First-principles data

When amorphous germanium-antimony-tellurium-selenium (44 at.% Ge, 25 at.% Sb, 18 at.% Te and 13 at.% Se) is calculated with r2SCAN+rVV10 (remark: a learned potential made the glass), the density is 5.459 g/cm³, the Young's modulus is 34.652 GPa, the mean coordination is 3.190, the mean bond length is 2.643 Å and the formation energy is 0.058 eV/atom. We ran r2SCAN with spin–orbit coupling on n-type carriers in LaSb₃O₉ (No. 63) and found that its Seebeck coefficient at 600 K (doping 1e+18 per cm³) is -458 μV/K, its Seebeck coefficient at 600 K (doping 1e+19 per cm³) is -264 μV/K and its Seebeck coefficient at 600 K (doping 1e+20 per cm³) is -102 μV/K. When Mg3PdZn2 (P4/mmm) is calculated with r²SCAN, the states at the Fermi level per eV per atom of its element (Pd 4d) is 0.11 and the states at the Fermi level per eV per atom of its element (Zn 3d) is 0.004. We ran HSE on NiPtAg₄Cu₁₀ (No. 6) and found that its computed band gap is 0.0 eV. We ran r2SCAN+rVV10 on SrPd₂Bi₂ (No. 129) (remark: has imaginary modes; without LO-TO splitting) and found that its highest zone-center phonon is 162 cm-1. When SrRh₂(P₂O₇)₂ (No. 2) (temperature: 300 K) is calculated with r²SCAN, the lattice thermal conductivity (a) is 3.2 W/(m K), the lattice thermal conductivity (b) is 3.9 W/(m K) and the lattice thermal conductivity (c) is 3.0 W/(m K). When P4/mmm TiAl(101) on R3m MoS2(0001) is calculated with r2SCAN+rVV10 (remark: this method failed a lab check: work of separation), the work of separation is 1.25 J/m². We ran HSE on AgGaTeI₂ (No. 8) and found that its computed band gap is 2.5 eV.